Calculated properties

Task: estimate the MACE-MPA-0 (machine-learned potential) result for Mo3As (space group Pm-3n).
Answer: enthalpy of formation 0.0 eV atom⁻¹

Q: What does G0W0+BSE give for GeTiO4 (space group Cc, monoclinic) (ε_biax = +2% in the (100) plane, all other strains zero)?
A: The ground-state direct-exciton binding energy is 2.144 eV, the spectral position of the lowest-energy bright exciton is 5.321 eV and the n_BSE(589 nm) is 1.694.

Q: What does r2SCAN give for Zr2B (space group R-3m, rhombohedral)?
A: The bulk resistivity at room temperature is 42 μΩ cm.

Task: estimate the r2SCAN result for ordered CdSn0.5Ge0.5As2 (space group I-4, tetragonal).
Answer: lowest zone-centre optic mode frequency (negative when imaginary) 45.37 1/cm, directionally averaged lattice thermal conductivity κL at 300 K 7.546 W/m·K, 300 K lattice thermal conductivity (LTC) transverse to the c axis 7.684 W/m·K, phonon thermal conductivity along the c-axis at 300 K 7.269 W/m·K and lattice thermal conductivity (κxx + κyy + κzz)/3 at 300 K with one isotope per element 7.641 W/m·K